Computed values

When Mn3O4 (Pbcm) is calculated with r2SCAN meta-GGA, the shear modulus is 63 GPa and the modulus of elasticity in tension is 168 GPa.
When monoclinic Mn2O3 (manganic oxide) (C2/c, #15) is calculated with r2SCAN+U, the Pugh's ratio B/G is 2.13, the speed of sound (longitudinal) is 7.19 km/s, the transverse speed of sound is 3.86 km/s, the Debye sound velocity v_D is 4.31 km/s, the Debye temperature (Θ_D) is 589 K and the κ_L,min is 1.7 W/m·K.
We ran HSE06 hybrid DFT on hexagonal CsPbCO3F (P-6m2, #187) and found that its heat of formation is -1.8 eV atom⁻¹.
When orthorhombic lanthanum palladium silicide La2PdSi3 (Fmmm, #69) is calculated with r2SCAN meta-GGA, the number of electrons in occupied 5d states per La atom is 2.1, the barycentre of the filled part of the La 5d band referenced to the Fermi energy is -2.36 eV, the number of electrons in occupied 4f states per La atom is 0.2, the barycentre of the filled part of the La 4f band referenced to the Fermi energy is -1.96 eV, the number of electrons in occupied 4d states per Pd atom is 9.2 and the barycentre of the filled part of the Pd 4d band referenced to the Fermi energy is -3.68 eV.